DFT results

triclinic PtAuF₆ in P-1 by DFT (r2SCAN) -> C44 30.3 GPa, C55 12.1 GPa, C66 15.5 GPa, C14 7.8 GPa, C15 4.7 GPa, C16 -2.5 GPa
Gd₃Ga₅O₁₂ garnet by DFT (r2SCAN) -> shear modulus μ 87 GPa, E 223 GPa [measured: shear modulus = 88.25 GPa (garnet, single crystal, 298 K, Hill average of single-crystal constants, adiabatic, ultrasonic pulse), Young's modulus = 226.2 GPa (garnet, 298 K, Hill average of single-crystal stiffnesses)]